formula & symmetry & theory & remark & result \\
\hline
La$_{4}$YIn$_{5}$ & P4/mmm & PET-OMat-S (machine-learned potential) & - & cell volume (Z = 1) 301.6 Å³ \\
ZrNbCN & R3m & GGA-PBEsol & - & cell volume (hexagonal axes, Z = 3) 137.7 Å³ \\
SrV$_{2}$ & P4$_{3}$32 & GGA-PBE & not the ground state & cell volume (12 atoms) 285.9 Å³ \\
Y$_{3}$C & Immm & rev-vdW-DF2 & - & cell volume 199.8 Å³; number of formula units Z 2 \\
Y6P2SbAs3 & Cm & PET-OMAD-S (machine-learned potential) & - & cell volume 573.6 Å³; number of formula units Z 2 \\
Rb2ZrCl6 & I4/m & r²SCAN & - & cell volume (18 atoms) 534.5 Å³ \\
Sc$_{6}$InAlN$_{8}$ & R3m & GGA-PBEsol & - & cell volume (hexagonal axes, 48 atoms) 526.6 Å³ \\
Rb2Se5 & C2/m & HSE & - & cell volume (14 atoms) 452.3 Å³ \\